Computed values

According to DFT-r2SCAN, ScRuAl$_3$ [No. 221] has a unscreened plasma energy of free electrons of 3.71 eV, a lowest plasmon of 17.42 eV, a sunlight absorbed by an opaque piece of 49 %, a daylight through a 10 nm film of 26 % and a mean interband ε2 from 800 to 2500 nm of 18.
At the DFT-r2SCAN level, B2CCo2Pr [I4/mmm, tetragonal] shows a unscreened plasma energy of free electrons of 3.22 eV, a least unscreened plasma energy over polarisations of 2.19 eV, a lowest plasmon of 17.62 eV, a plasmonic quality −ε1/ε2 at 633 nm of 0.06, a sunlight absorbed by an opaque piece of 44 % and a daylight through a 10 nm film of 20 %.
At the DFT-r2SCAN level, VNi$_2$B$_4$ [No. 71] shows a unscreened plasma energy of free electrons of 3.63 eV, a least unscreened plasma energy over polarisations of 2.52 eV, a sunlight absorbed by an opaque piece of 46 %, a daylight through a 10 nm film of 22 % and a mean interband ε2 from 800 to 2500 nm of 30.
According to r2SCAN+rVV10, TiTeSe [P3m1] has a unscreened plasma energy of free electrons of 2.18 eV, a least unscreened plasma energy over polarisations of 0.71 eV, a lowest plasmon of 6.43 eV, a sunlight absorbed by an opaque piece of 55 %, a daylight through a 10 nm film of 44 % and a width of hyperbolic range of 0.07 eV.
According to DFT-r2SCAN, LaRh$_2$GeP [No. 129] has a unscreened plasma energy of free electrons of 3.77 eV, a least unscreened plasma energy over polarisations of 2.44 eV, a lowest plasmon of 16.19 eV, a plasmonic quality −ε1/ε2 at 633 nm of 0.07, a sunlight absorbed by an opaque piece of 45 % and a daylight through a 10 nm film of 37 %.
At the DFT-r2SCAN level, TiPtSi [No. 11] shows a unscreened plasma energy of free electrons of 1.68 eV, a least unscreened plasma energy over polarisations of 1.11 eV, a lowest plasmon of 20.73 eV, a sunlight absorbed by an opaque piece of 46 %, a daylight through a 10 nm film of 20 % and a width of hyperbolic range of 0.00 eV.
According to DFT-r2SCAN, BaAu$_2$Zn [No. 166] has a unscreened plasma energy of free electrons of 5.28 eV, a least unscreened plasma energy over polarisations of 3.08 eV, a lowest plasmon of 7.28 eV, a plasmonic quality −ε1/ε2 at 633 nm of 0.66, a sunlight absorbed by an opaque piece of 37 % and a daylight through a 10 nm film of 40 %.
At the DFT-r2SCAN level, Y$_2$AuGa$_3$ [No. 69] shows a unscreened plasma energy of free electrons of 3.87 eV, a least unscreened plasma energy over polarisations of 3.20 eV, a lowest plasmon of 13.71 eV, a plasmonic quality −ε1/ε2 at 633 nm of 0.22, a sunlight absorbed by an opaque piece of 44 % and a daylight through a 10 nm film of 32 %.
According to DFT-r2SCAN, Y$_2$Zr$_3$Zn$_2$ [No. 160] has a unscreened plasma energy of free electrons of 1.41 eV, a least unscreened plasma energy over polarisations of 0.98 eV, a lowest plasmon of 14.01 eV, a sunlight absorbed by an opaque piece of 41 %, a daylight through a 10 nm film of 19 % and a width of hyperbolic range of 0.00 eV.
At the DFT-r2SCAN level, Ni$_8$In$_2$P [No. 123] shows a unscreened plasma energy of free electrons of 2.77 eV, a least unscreened plasma energy over polarisations of 2.33 eV, a lowest plasmon of 16.15 eV, a plasmonic quality −ε1/ε2 at 633 nm of 0.51, a sunlight absorbed by an opaque piece of 36 % and a daylight through a 10 nm film of 27 %.
At the DFT-r2SCAN level, LaYPdAu [No. 216] shows a unscreened plasma energy of free electrons of 5.12 eV, a lowest plasmon of 10.42 eV, a sunlight absorbed by an opaque piece of 42 %, a daylight through a 10 nm film of 40 % and a mean interband ε2 from 800 to 2500 nm of 18.
At the DFT-r2SCAN level, Y$_4$CO$_2$N [No. 139] shows a unscreened plasma energy of free electrons of 4.10 eV, a least unscreened plasma energy over polarisations of 3.96 eV, a lowest plasmon of 12.76 eV, a sunlight absorbed by an opaque piece of 61 %, a daylight through a 10 nm film of 57 % and a width of hyperbolic range of 0.00 eV.